Simulation summary

Calculations on Sr5Sn2P6 in Pbam with r2SCAN+rVV10 yield an effective mass of electrons of 0.18 m_0.
With r2SCAN, we obtain for Au1 Pd2 Zn4 in I4/mmm, no. 139 a main component V_zz of the EFG tensor at Pd of 6.49 ×10²¹ V/m², an EFG asymmetry parameter η at the Pd site of 0.83, a Pd quadrupolar coupling magnitude of 104 MHz, a max. NQR freq. (Pd) of 28.2 MHz, a main component V_zz of the EFG tensor at Zn of 6.92 ×10²¹ V/m² and an EFG asymmetry parameter η at the Zn site of 0.25.
With r2SCAN, we obtain for Ag1 Ca1 In1 Y1 in F-43m, no. 216 (remark: metallic, and in good metals electrons carry most of the heat) a Wiedemann–Franz electronic thermal conductivity at room temperature of 23 W/(m·K), a Pugh's ductility index (B/G) of 2.39, a longitudinal wave velocity of 3.86 km/s, a transverse sound velocity of 2.00 km/s, an average sound speed v_avg of 2.24 km/s, a Θ_D of 226 K and a κ_L,min of 0.50 W/(m·K).
Calculations on Ba2 Br5 K1 in Immm, no. 71 with r2SCAN+rVV10 yield an effective mass of electrons of 0.41 m_0.
Calculations on K1 Ni1 O4 Pa1 in Imma, no. 74 with r2SCAN+U yield a mean Bader effective charge Q_B of K of 0.83 e, a mean Bader effective charge Q_B of Ni of 1.29 e, a mean Bader effective charge Q_B of Pa of 2.88 e and a mean Bader effective charge Q_B of O of -1.25 e.
Calculations on Au2 Ga2 La1 Zr1 in P-6m2, no. 187 with r2SCAN yield a number of electrons in occupied 5d states per Au atom of 9.5, a gold 5d band centre (filled states only, Fermi level at zero) of -5.34 eV, a number of electrons in occupied 4s states per Ga atom of 1.2, a gallium 4s band centre (filled states only, Fermi level at zero) of -6.84 eV, a number of electrons in occupied 4p states per Ga atom of 2.5 and a gallium 4p band centre (filled states only, Fermi level at zero) of -2.83 eV.
Calculations on substitutional praseodymium on the scandium site (Pr(Sc)) in thortveitite-type Sc2Si2O7 with r2SCAN with HSE06 band edges yield a non-4f unpaired-electron count for net charge +1 of 1 and a non-4f unpaired-electron count for net charge 0 of 0.00.
Calculations on LiScPaS4 in Imma with r2SCAN yield a mean Bader effective charge Q_B of Li of 0.90 e, a mean Bader effective charge Q_B of Sc of 1.88 e, a mean Bader effective charge Q_B of Pa of 2.26 e and a mean Bader effective charge Q_B of S of -1.26 e.
Calculations on Cu1 Se3 Sr1 Y1 in Cmcm, no. 63 with HSE06 with spin–orbit coupling yield an a-axis electrical conductivity per relaxation time σ/τ of the undoped material at 900 K of 8.3e-05 ×10¹⁸ per Ω m s, an intrinsic electrical conductivity in the b direction divided by the relaxation time at 900 K of 3.6e-05 ×10¹⁸ per Ω m s and an undoped electrical conductivity over relaxation time along the c axis at 900 K of 4.4e-05 ×10¹⁸ per Ω m s.
With r2SCAN+rVV10, we obtain for Ba1 Ca2 La1 Te4 in P2/m, no. 10 a T_lum (film thickness 10 nm) of 88 %, a bandwidth of hyperbolic dispersion of 0.00 eV and an absorptive part ε_2 of the interband dielectric function averaged from 800 to 2500 nm of 1.2.
With r2SCAN+rVV10, we obtain for F3 In2 in C2/m, no. 12 a formation energy of -2.26 eV per atom.
With r2SCAN+rVV10, we obtain for Al1 P1 Si1 Sr2 in P21/m, no. 11 an electron mass parallel to the b-axis of 0.34 m_0, a m_e* at 16° from [101] of 0.42 m_0 and a m_e* at 3° from [10−1] of 1.5 m_0.